{"formula": "HfRh5Sc4", "sg": "P4/mmm, #123", "xc": "r²SCAN", "reflectance (450 nm) [%]": 30, "reflectance (550 nm) [%]": 40, "reflectance (633 nm) [%]": 54, "reflectance (650 nm) [%]": 55}
{"formula": "AlMgSc", "sg": "P6_3/mmc, #194", "xc": "r²SCAN", "reflectance (450 nm) [%]": 60, "reflectance (550 nm) [%]": 56, "reflectance (633 nm) [%]": 56, "reflectance (650 nm) [%]": 56}
{"formula": "Ca2AgGe", "sg": "P4/mmm", "xc": "r²SCAN", "reflectance (450 nm) [%]": 48, "reflectance (550 nm) [%]": 65, "reflectance (633 nm) [%]": 65, "reflectance (650 nm) [%]": 66}
{"formula": "As6Sc5Zr", "sg": "C2/m, #12", "xc": "r²SCAN", "reflectance (450 nm) [%]": 41, "reflectance (550 nm) [%]": 43, "reflectance (633 nm) [%]": 41, "reflectance (650 nm) [%]": 41}